First-principles data

According to r2SCAN with HSE06's shift, amorphous Al0.6Hf0.4Ox (remark: a learned potential made the glass) has a calculated Tauc gap of 5.822 eV and a refractive index at 633 nm of 1.875.

At the r2SCAN with HSE06's shift level, amorphous Te0.54Se0.27Ge0.19 (remark: a learned potential made the glass; this method failed a lab check: Tauc gap, between like materials) shows a calculated Tauc gap of 0.935 eV.

According to r2SCAN with HSE06's shift, amorphous Ta0.66Nb0.23Ti0.11Ox (remark: a learned potential made the glass) has a calculated Tauc gap of 4.399 eV and a refractive index at 633 nm of 2.162.

At the r2SCAN with HSE06's shift level, amorphous boron magnesium silicon oxynitride (B0.53Mg0.31Si0.16O1.09N0.223) (remark: a learned potential made the glass) shows a calculated Tauc gap of 5.845 eV and a refractive index at 633 nm of 1.615.

According to r2SCAN with HSE06's shift, amorphous Al0.43Hf0.26La0.17Sc0.14Ox (remark: a learned potential made the glass) has a calculated Tauc gap of 5.686 eV and a refractive index at 633 nm of 1.937.

According to r2SCAN with HSE06's shift, amorphous Al0.79Hf0.21Ox (remark: a learned potential made the glass) has a calculated Tauc gap of 6.01 eV and a refractive index at 633 nm of 1.777.

According to r2SCAN with HSE06's shift, amorphous Zr0.41Si0.26Al0.23Hf0.1Ox (remark: a learned potential made the glass) has a calculated Tauc gap of 5.471 eV and a refractive index at 633 nm of 1.898.

According to r2SCAN with HSE06's shift, amorphous Al0.65La0.2Hf0.09Zr0.06Ox (remark: a learned potential made the glass) has a calculated Tauc gap of 5.850 eV and a refractive index at 633 nm of 1.839.

According to r2SCAN with HSE06's shift, amorphous Al0.58Hf0.3La0.12Ox (remark: a learned potential made the glass) has a calculated Tauc gap of 5.826 eV and a refractive index at 633 nm of 1.876.

At the r2SCAN with HSE06's shift level, amorphous Al74Li26 oxide (remark: a learned potential made the glass) shows a calculated Tauc gap of 5.51 eV and a refractive index at 633 nm of 1.632.

According to r2SCAN with HSE06's shift, amorphous Si9Se91 (remark: a learned potential made the glass; this method failed a lab check: Tauc gap, between like materials) has a calculated Tauc gap of 1.424 eV.

At the r2SCAN with HSE06's shift level, amorphous Si0.54Y0.29Ca0.17Ox (remark: a learned potential made the glass) shows a calculated Tauc gap of 6.464 eV and a refractive index at 633 nm of 1.681.

At the r2SCAN with HSE06's shift level, amorphous Si68K22P10 oxide (remark: a learned potential made the glass) shows a calculated Tauc gap of 6.620 eV and a refractive index at 633 nm of 1.467.

According to r2SCAN with HSE06's shift, amorphous Ge43Te36S21 (remark: a learned potential made the glass; this method failed a lab check: Tauc gap, between like materials) has a calculated Tauc gap of 0.695 eV.

At the r2SCAN with HSE06's shift level, amorphous Si0.6Al0.24Zn0.16Ox (remark: a learned potential made the glass) shows a calculated Tauc gap of 5.418 eV and a refractive index at 633 nm of 1.578.

At the r2SCAN with HSE06's shift level, amorphous Al0.76Ca0.13Si0.11Ox (remark: a learned potential made the glass) shows a calculated Tauc gap of 5.692 eV and a refractive index at 633 nm of 1.657.